Calculations on Fe2Ga2Ge (P-3m1) with HSE06 (remark: not the ground state) yield a cell volume (Z = 1) of 78.50 Å³ and a volume per atom of 15.70 Å³.
With PET-OMat-S (machine-learned potential), we obtain for CuAgB2C2 (P-3m1) (remark: doubtful: it relaxed to a cell whose proportions differ from the given one's by over 8%) a cell volume (Z = 1) of 66.13 Å³.
Calculations on magnesium silver antimonide (MgAgSb) (F-43m) with PBEsol yield a cell volume of 271.0 Å³ and a number of formula units Z of 4.
With PBE, we obtain for LaMgIrSi2 (P4/nmm) a cell volume of 193.4 Å³, a number of formula units Z of 2 and a volume per atom of 19.34 Å³.
With PBEsol, we obtain for HfTiZr2Co2Si4 (C222) (remark: doubtful: it relaxed to a cell whose proportions differ from the given one's by over 8%) a cell volume of 311.2 Å³ and a number of formula units Z of 2.
With r2SCAN, we obtain for Ca2ZnGa3 (Cm) a cell volume (12 atoms) of 249.2 Å³.
With r2SCAN+rVV10, we obtain for IrCu2In3 (C2/m) a cell volume (Z = 2) of 196.9 Å³.
Calculations on Sc4AgMg2In (R-3m) with SOGGA yield a cell volume (hexagonal axes, Z = 3) of 507.7 Å³ and a volume per atom of 21.16 Å³.
Calculations on C8H21NO4Te (P-1) with rVV10 yield a cell volume (70 atoms) of 603.4 Å³.
Calculations on C13H14N4OS (P21) with r2SCAN+rVV10 yield a cell volume of 613.1 Å³, a number of atoms in the cell of 66 and a volume per atom of 9.290 Å³.
With r2SCAN+U, we obtain for iron(III) arsenate (FeAsO4) (C222_1) a cell volume of 385.9 Å³ and a number of atoms in the cell of 24.
Calculations on LaNi2Si (R-3m) with PET-OMat-S (machine-learned potential) yield a cell volume (hexagonal axes) of 210.0 Å³ and a number of formula units Z of 3.